Q: What does r²SCAN give for WOS (P4/nmm)?
A: The electronic DOS in a window of about ±0.2 eV centered on the Fermi energy is 0.449 states/eV per atom, the isotropic shear modulus μ (Hill approximation) is 22.74 GPa, the Hill-averaged Young's modulus is 61.16 GPa, the C11 is 236.0 GPa, the C12 is 149.7 GPa and the C13 is 12.22 GPa.

Task: estimate the r²SCAN result for Ti5NbC3 (C2/m).
Answer: atomic volume 13.3 Å3/atom

Q: What does r²SCAN give for Pu2Li2KO7 (C2/m)?
A: The hole mass along the b-axis is 1.7 mₑ and the c-axis hole effective mass is 7.1 mₑ.

Q: What does r²SCAN give for SnNi7Sb2 (I4/mmm)?
A: The ε_2 at 0.5 eV excluding the intraband (Drude) term is 113, the ε_2 at 0.75 eV excluding the intraband (Drude) term is 85, the ε_2 at 1 eV excluding the intraband (Drude) term is 48, the ε_2 at 1.25 eV excluding the intraband (Drude) term is 34, the ε_2 at 1.5 eV excluding the intraband (Drude) term is 28 and the ε_2 at 2 eV excluding the intraband (Drude) term is 15.

Task: estimate the r²SCAN result for SnPdHo (P-62m) (remark: metallic, and in good metals electrons carry most of the heat).
Answer: Pugh's ratio B/G 2.16, longitudinal wave speed c_L 4.12 km s⁻¹, v_t 2.20 km s⁻¹, average elastic wave velocity v_m 2.46 km s⁻¹, θ_D 264 K and amorphous limit of the lattice thermal conductivity 0.62 W/(m K)

Task: estimate the r²SCAN result for K3GdB2O6 (Pnnm).
Answer: site-projected magnetic moment of Gd 6.85 μB

Task: estimate the r²SCAN result for Bi2ErO4Cl (P4/mmm) (T = 600 K).
Answer: lattice contribution to the thermal conductivity parallel to a 4.4 W/(m K), b-direction phonon thermal conductivity k_ph 4.4 W/(m K) and phonon thermal conductivity parallel to c 0.68 W/(m K)

Q: What does r²SCAN give for Al8Fe5 (I4/m)?
A: The shear modulus μ is 63 GPa and the Young's modulus is 161 GPa.